Calculated properties

Formula & Space group & Method & Result \\
\hline
trigonal NaIrTe2 (sodium iridium telluride) & P-3m1, trigonal & HSE06 & elastic stiffness constant C13 30.21 GPa; elastic stiffness constant C33 51.88 GPa; elastic stiffness constant C44 21.19 GPa; νH 0.261; longitudinal sound velocity vl (polycrystalline) 3.429 km s⁻¹; isotropic aggregate VS 1.949 km s⁻¹ \\
hexagonal Ga2TeSe & P63mc, hexagonal & rev-vdW-DF2 & elastic stiffness constant C13 10.14 GPa; elastic stiffness constant C33 33.63 GPa; elastic stiffness constant C44 8.33 GPa; νH 0.250 \\
Ni2CuIn & P4/mmm & r2SCAN & elastic stiffness constant C13 139.9 GPa; elastic stiffness constant C33 208.3 GPa; elastic stiffness constant C44 104.4 GPa; νH 0.311; longitudinal sound velocity vl (polycrystalline) 5.185 km s⁻¹; isotropic aggregate VS 2.713 km s⁻¹ \\
trigonal SrPbTeO6 & P312, trigonal & r2SCAN & elastic stiffness constant C13 50.82 GPa; elastic stiffness constant C33 92.84 GPa; elastic stiffness constant C44 39.26 GPa; νH 0.302; longitudinal sound velocity vl (polycrystalline) 4.824 km s⁻¹; isotropic aggregate VS 2.567 km s⁻¹ \\